YBiO3 (P-3m1) was studied in MACE-MPA-0 (machine-learned potential), where its volume of the conventional unit cell (Z = 2) equals 148.2 Å³.
Within r2SCAN, Fe2Sn3 (No. 116) is found to have a unit cell volume (Z = 4) of 380.6 Å³ and a volume per atom of 19.03 Å³.
GeO4Ti (No. 216) was studied in r2SCAN, where its volume of the unit cell equals 541.0 Å³ and its number of formula units Z equals 4.
Within r²SCAN+rVV10, Er2PoS2 (Immm) is found to have a volume of the conventional unit cell of 295.5 Å³, a number of formula units Z of 2 and a volume per atom of 29.55 Å³.